First-principles data

DFT-r2SCAN run on Li₂TiF₆ [P4₂/mnm, #136] finished: net magnetic moment = 0.00 μB/formula unit
DFT-r2SCAN run on Sc4ZnAl3 [Im-3m] finished: total spin moment = 0.00 μB/formula unit
revPBE+D3 run on ferrosilite (FeSiO₃) [Pbca, #61] (remark: D3 may have made this false; it relaxed far from the starting structure; in its own antiferromagnetic order) finished: magnetic moment = 0.00 μB per formula unit
HSEsol run on uvarovite garnet Ca₃Cr₂Si₃O₁₂ (remark: in its own antiferromagnetic order) finished: total spin moment per formula unit = 0.00 μB
r2SCAN+SOC run on MnCo₄ [I4/m, #87] (remark: another spin order may be lower) finished: total magnetic moment = 10.69 μB/formula unit
DFT-r2SCAN run on Ba₃SrO₄ [Pm3̄m, #221] finished: total magnetic moment = 0.00 μB/formula unit
DFT-r2SCAN run on K₂ThH₆ [P6̄2m, #189] finished: total spin moment = 0.00 μB/formula unit
r2SCAN+U run on NaGdW2O8 [I-4] (remark: the magnetic order is undecided) finished: magnetic moment = 7.00 μB per formula unit
DFT (LDA) run on CoNi₂In₃ [P3̄m1, #164] finished: magnetic moment per formula unit = 0.00 μB
DFT-PBE run on Gd₃ScO₆ [R3̄, #148] finished: total spin moment per formula unit = 0.00 μB
DFT-PBEsol run on Ni₃CdBiS₂ [R3̄m, #166] finished: magnetic moment per formula unit = 0.00 μB
r2SCAN+U run on Li₂NiFe₃F₁₂ [P2, #3] finished: net moment m per formula unit = 12.00 μB